Computed values

## 1T-PtS2 in P-3m1
rev-vdW-DF2 results
cell volume V: 54.75 Å³
number of atoms in the cell: 3
volume per atom: 18.25 Å³

## CaGa3Al4 in P4/mmm
vdW-DF-cx results
volume of the conventional unit cell: 158.7 Å³
number of formula units Z: 1

## LuPtP in P-6m2, No. 187
r2SCAN results
cell volume (3 atoms): 54.51 Å³

## MgCN2 in R-3m
r2SCAN results
cell volume (hexagonal axes, 12 atoms): 129.6 Å³

## Re<sub>2</sub>Al in I4/mmm, No. 139
PBEsol results
remark: doubtful: it relaxed to a cell whose proportions differ from the given one's by over 8%
unit cell volume: 84.56 Å³
number of atoms in the cell: 6

## MoRhCu<sub>2</sub> in P4/mmm, No. 123
r2SCAN results
volume of the unit cell (4 atoms): 52.98 Å³

## CuBS2 in P21/c
r2SCAN results
unit cell volume: 236.2 Å³
number of formula units Z: 4
volume per atom: 14.76 Å³

## MgCdV<sub>2</sub>O<sub>7</sub> in C2, No. 5
LDA results
unit cell volume (22 atoms): 272.8 Å³

## Pd<sub>3</sub>Ag in R-3m, No. 166
EAM (force field) results
unit cell volume (hexagonal axes): 182.0 Å³
number of atoms in the cell: 12

## AgTaO3 in R3c
MACE-MPA-0 (machine-learned potential) results
unit cell volume (hexagonal axes, 30 atoms): 375.2 Å³

## AgCu<sub>4</sub>Al<sub>5</sub> in C2/m, No. 12
PBE+D3(BJ) results
volume of the unit cell (20 atoms): 287.1 Å³

## copper(II) metaarsenite in P4<sub>2</sub>/mbc, No. 135
r2SCAN+D3(BJ) results
unit cell volume (28 atoms): 403.9 Å³

## CrNi<sub>6</sub>Ag in P4/mmm, No. 123
r2SCAN results
volume of the unit cell: 92.32 Å³
number of formula units Z: 1

## LaOsGe in P4/nmm
r2SCAN results
volume of the unit cell: 134.0 Å³
number of atoms in the cell: 6
volume per atom: 22.34 Å³

## CoRuAs<sub>2</sub> in P2<sub>1</sub>/m, No. 11
PET-OMat-S (machine-learned potential) results
unit cell volume (8 atoms): 117.1 Å³

## calcium carbide in P4<sub>2</sub>/mnm, No. 136
r2SCAN+rVV10 results
volume of the unit cell: 102.1 Å³
number of atoms in the cell: 6